With r²SCAN, we obtain for a neutral Ba vacancy in BaIr2Si2 in P21/c (Ba-rich) an unrelaxed defect formation energy of 3.92 eV and a ΔM_tot of 0.0 μB. Calculations on a neutral missing Te atom in stannite-type Cu₂HgSnTe₄ (Te-rich) with r²SCAN+rVV10 (remark: ends as Hg on Te's site beside a vacancy of Hg) yield an unrelaxed defect formation energy of 2.79 eV and a ΔM_tot of 0.0 μB. Calculations on a neutral missing Sb atom in CuSbAs₂ in I4̄2d, #122 (Sb-rich) with r²SCAN+rVV10 (remark: ends as As on Sb's site beside a vacancy of As) yield an unrelaxed defect formation energy of 2.41 eV and a ΔM_tot of 0.0 μB. Calculations on a neutral missing Si atom in C40 VSi₂ in P6₂22, #180 (Si-rich) with r²SCAN yield an unrelaxed defect formation energy of 2.66 eV. With r²SCAN, we obtain for a neutral missing Si atom in ZrSiS in P4/nmm, #129 (Si-rich) an unrelaxed defect formation energy of 2.12 eV and a ΔM_tot of 0.0 μB. With r²SCAN, we obtain for a neutral missing Ga atom in ordered In₀.₂₅Ga₁.₇₅O₃ in P1̄, #2 (2i site at (0.42, 0.41, 0.79), Ga-rich conditions) an unrelaxed defect formation energy of 10.28 eV and a ΔM_tot of 1 μB. Calculations on a neutral missing Al atom in Ni₃Al₄ in Ia3̄d, #230 (48f site at (0.01, 0, 0.25), Al-rich conditions) with r²SCAN yield an unrelaxed defect formation energy of 2.89 eV and a ΔM_tot of 0.0 μB. With r²SCAN, we obtain for a neutral missing O atom in Cu₆InO₈ in Fm3̄m, #225 (O-rich) an unrelaxed defect formation energy of 3.01 eV and a ΔM_tot of -1.3 μB. With r²SCAN, we obtain for a neutral missing Rh atom in shandite-type Rh₃In₂S₂ (Rh-rich) an unrelaxed defect formation energy of 2.00 eV and a ΔM_tot of 0.0 μB. Calculations on a neutral missing Ge atom in Cu₈Ge in I4/mmm, #139 (Ge-rich) with r²SCAN yield an unrelaxed defect formation energy of 1.03 eV and a ΔM_tot of 0.0 μB. Calculations on a neutral Bi vacancy in Ca2BiO2(AsO4) in Cmc21 (Bi-rich) with r²SCAN yield an unrelaxed defect formation energy of 8.27 eV and a ΔM_tot of 1 μB. Calculations on a neutral missing B atom in YCo₄B in P6/mmm, #191 (B-rich) with r²SCAN yield an unrelaxed defect formation energy of 1.81 eV and a ΔM_tot of 1.3 μB. Calculations on a neutral Bi vacancy in rhombohedral BaBiO3 in R-3 (site 3a at 0 0 0, Bi-rich) with r²SCAN yield an unrelaxed defect formation energy of 9.69 eV. With r²SCAN, we obtain for a neutral missing Ca atom in Ca₃Ni₄Ga₄ in I4̄3m, #217 (Ca-rich) an unrelaxed defect formation energy of 2.65 eV and a ΔM_tot of 0.0 μB. With r²SCAN+rVV10, we obtain for a neutral N vacancy in C17H15CdNO6 in C2/c (N-rich) an unrelaxed defect formation energy of 5.46 eV and a ΔM_tot of 1 μB. Calculations on a neutral Ni vacancy in CaNiGe2 in Cmcm (Ni-rich) with r²SCAN yield an unrelaxed defect formation energy of 1.29 eV and a ΔM_tot of 0.0 μB. With r²SCAN, we obtain for a neutral missing Ni atom in NiGe₂ in Cmce, #64 (Ni-rich) an unrelaxed defect formation energy of 1.40 eV and a ΔM_tot of 0.0 μB. Calculations on a neutral Si vacancy in Cu2MnSiSe4 in Pmn21 (Si-rich) with r²SCAN yield an unrelaxed defect formation energy of 3.44 eV. With r²SCAN, we obtain for a neutral missing Zn atom in CaAg₁₁Zn in C2/m, #12 (Zn-rich) an unrelaxed defect formation energy of 1.01 eV and a ΔM_tot of 0.0 μB. Calculations on a neutral missing O atom in GaSiO₃ in P3̄1m, #162 (O-rich) with r²SCAN yield an unrelaxed defect formation energy of 6.47 eV and a ΔM_tot of 0.0 μB. Calculations on a neutral missing B atom in gamma-Na₂B₄O₇ (2i site at (0.27, 0.11, 0.72), B-rich conditions) with r²SCAN yield an unrelaxed defect formation energy of 11.00 eV and a ΔM_tot of 1 μB. With r²SCAN+rVV10, we obtain for a neutral missing Se atom in Hg₂ZnSe₃ in Cc, #9 (under Se-rich growth conditions, 4a site at x = 0.12, y = 0.26, z = 0.89) an unrelaxed defect formation energy of 3.27 eV. Calculations on a neutral O vacancy in fergusonite YNbO4 in C2/c (site 8f at 0.25 0.47 0.2, O-rich) with r²SCAN yield an unrelaxed defect formation energy of 6.24 eV and a ΔM_tot of 0.0 μB. Calculations on a neutral missing S atom in Mo₁₅S₁₉ in P6₃/m, #176 (lattice site 4e, (x, y, z) = (0, 0, 0.16), at the S-rich chemical potential) with r²SCAN yield an unrelaxed defect formation energy of 2.83 eV.